Calculated properties

hexagonal InGaO3 [P63/mmc] was studied in r2SCAN, where its rms displacement along one axis (O, 0 K) equals 5.2 pm, its rms displacement along one axis (O, 300 K) equals 7.1 pm, its rms displacement along one axis (Ga, 0 K) equals 3.5 pm, its rms displacement along one axis (Ga, 300 K) equals 5.9 pm, its rms displacement along one axis (In, 0 K) equals 3.3 pm and its rms displacement along one axis (In, 300 K) equals 6.6 pm.
Within r2SCAN, AgCd₂InS₄ [#121] is found to have a rms displacement along one axis (In, 0 K) of 4.3 pm and a rms displacement along one axis (In, 300 K) of 11.9 pm.
InGa₇N₈ [#8] was studied in r2SCAN, where its rms displacement along one axis (N, 0 K) equals 4.9 pm, its rms displacement along one axis (N, 300 K) equals 6.3 pm, its rms displacement along one axis (Ga, 0 K) equals 3.5 pm, its rms displacement along one axis (Ga, 300 K) equals 5.9 pm, its rms displacement along one axis (In, 0 K) equals 3.2 pm and its rms displacement along one axis (In, 300 K) equals 6.2 pm.
Within r2SCAN, orthorhombic SrZrO₃ [#62] is found to have a rms displacement along one axis (O, 0 K) of 6.0 pm, a rms displacement along one axis (O, 300 K) of 9.0 pm, a rms displacement along one axis (Sr, 0 K) of 4.2 pm, a rms displacement along one axis (Sr, 300 K) of 8.6 pm, a rms displacement along one axis (Zr, 0 K) of 3.2 pm and a rms displacement along one axis (Zr, 300 K) of 5.7 pm.
Within r2SCAN, Y₃CuGeS₇ [#173] is found to have a rms displacement along one axis (Y, 0 K) of 4.1 pm and a rms displacement along one axis (Y, 300 K) of 9.1 pm.